Calculated properties

At the PBEsol level, Lu<sub>2</sub>AlSi<sub>2</sub> (Immm) shows a cell volume V (10 atoms) of 185.1 Å³ and a volume per atom of 18.51 Å³.
At the r2SCAN level, TaWNb<sub>2</sub>Si<sub>4</sub>Sb<sub>4</sub> (I4mm) shows a cell volume V of 432.5 Å³ and a number of formula units Z of 2.
According to r2SCAN, Ir<sub>4</sub>In<sub>3</sub>GeB<sub>2</sub> (C2) has a cell volume V of 310.0 Å³ and a number of formula units Z of 2.
At the HSEsol level, SrRuO<sub>3</sub> (P2<sub>1</sub>/m) shows a cell volume V of 120.7 Å³ and a number of formula units Z of 2.